DFT results

formula; space group; functional; remark; result
Zn₂Mn₃O₈; P4₃32, #212; HSE06; the magnetic order is undecided; "largest local moment 2.52 μB; saturation magnetisation μ_0M_s 0.00 T"
BaSr₅As₃; P1, #1; r2SCAN; the magnetic order is undecided; "largest local moment 0.10 μB; saturation magnetisation μ_0M_s 0.02 T"
CuCrTiO₄; P6₃, #173; r2SCAN+U; the magnetic order is undecided; "largest local moment 2.42 μB; saturation magnetisation μ_0M_s 0.00 T; min(E_non-FM) − EFM -17 meV per magnetic atom"
NaNi₆O₁₂; P3̄1m, #162; r2SCAN; the magnetic order is undecided; "largest local moment 0.18 μB; saturation magnetisation μ_0M_s 0.05 T; absolute spin polarisation at the Fermi level 99 %; min(E_non-FM) − EFM 0.0 meV per magnetic atom"